According to HSE, K2TaBr6 (Fm-3m) (remark: doubtful: the cells may be in different spin or electronic states, so their differences needn't come from the stated change) has an electronic DOS in a window of about ±0.2 eV centered on the Fermi energy of 0.913 states/eV per atom. According to HSE, a Te-on-S substitution (site 1 of 3) in a sheet of ordered PtS1.5Se0.5 (Te doping level: 16.7%) (remark: doubtful) has an ionization energy of 5.93 eV.